C11H17CdCl2N3 [P-1] / r2SCAN+rVV10 / electron effective mass along the a axis: 5.5 m_e
Sc3Pd12Cu [P4/mmm] / r2SCAN / Fermi-level density of states: 0.82 per eV per atom
La2Pd4AuSn3 [P-4m2] / r2SCAN / electronic density of states N(E_F) with SO coupling: 0.60 per eV per atom
(1 0 1) MgFeCo surface [Imma] / r2SCAN / work function: 3.42 eV
Ag2As3 [C2/m] / r2SCAN / effective mass of electrons: 0.27 m_e
BaIr2GeAs [I4mm] / r2SCAN / bandgap calculated with spin–orbit coupling (SOC): 0.00 eV
Ga2HfO5 [C2/m] / HSE06 / volume per atom: 12.9 Å^3/atom
Sr2Ni5Zn5 [Pmmm] / r2SCAN / hyperbolic window width: 0.00 eV / ⟨ε_2^inter⟩ (800–2500 nm): 35
Ba3Cu2Al2F16 [P21] / r2SCAN / minimum aluminum–fluorine bond distance d_min: 1.77 Å / minimum copper–fluorine bond distance d_min: 1.85 Å / minimum barium–fluorine bond distance d_min: 2.61 Å
(0001) Sc2Te3 surface [R-3c], 6.6 Å thick film / r2SCAN / surface ionization potential: 4.91 eV
NaI·2H2O [P-1], mobile holes (h⁺) / r2SCAN with spin–orbit coupling / peak relaxation-time-normalized power factor at room temperature: 11 ×10¹⁰ W/(m K² s) / peak relaxation-time-normalized power factor at 600 K: 11 ×10¹⁰ W/(m K² s) / peak relaxation-time-normalized power factor at 900 K: 9.5 ×10¹⁰ W/(m K² s)
Ti3Ge [Cmcm] / r2SCAN / volume per atom: 16.0 Å^3/atom
CsRbIn2Te4 [P4/nbm] / r2SCAN+rVV10 / incompressibility: 20 GPa
C14H9BrN2 [P21] / r2SCAN+rVV10 / minimum carbon–hydrogen bond distance d_min: 1.08 Å / minimum carbon–nitrogen bond distance d_min: 1.31 Å / d_NN(C–C): 1.37 Å / minimum carbon–bromine bond distance d_min: 1.90 Å
BaSrPtAu [P3m1] / r2SCAN / reflectivity (450 nm): 24 % / reflectivity (550 nm): 38 % / reflectivity (633 nm): 48 % / reflectivity (650 nm): 49 %
TbPO4 [I41/amd], V(Tb) center, in the growth environment that most promotes this defect / r2SCAN with HSE06 band edges / E_f(q = +1, E_F = E_VBM): 6.27 eV / E_f(q = -2, E_F = E_VBM): 8.94 eV / E_f(q = -3, E_F = E_VBM): 11.51 eV